FePt3Be2 (P4/mmm)
functional: r2SCAN+DMFT at 600 K with a fixed double counting, paramagnetic, with an assumed rate for phonons
DMFT resistivity at 600 K: 96 μΩ·cm
thermopower S (DMFT, PM phase, 600 K): 10 uV/K

TiCo6Ge6 (P6/mmm)
functional: r2SCAN+DMFT at 600 K with a fixed double counting, paramagnetic, with an assumed rate for phonons
remark: with mostly assumed scattering
DMFT resistivity at 600 K: 64.7 μΩ·cm
thermopower S (DMFT, PM phase, 600 K): 5 uV/K